First-principles data

formula & symmetry & case & method & peak thermoelectric power factor per relaxation time at 300 K [×10¹⁰ W/(m K² s)] & peak thermoelectric power factor per relaxation time at 600 K [×10¹⁰ W/(m K² s)] & peak thermoelectric power factor per relaxation time at 900 K [×10¹⁰ W/(m K² s)] \\
\hline
MgZn(SO4)2 & P21/c, #14 & hole carriers & r2SCAN+SOC & 27 & 29 & 27 \\